Simulation summary

monoclinic Ga3InN3Sb (Cm, #8) (+2.4% (001) biaxial strain, out-of-plane dimension fixed) was studied in AM05, where its avg. in-plane stress (+ = tension) equals 2.776 GPa. CdZn2In2O6 (R3m) (-3% biaxial strain in the (11-20) plane) was studied in PBEsol, where its avg. in-plane stress (+ = tension) equals -4.646 GPa.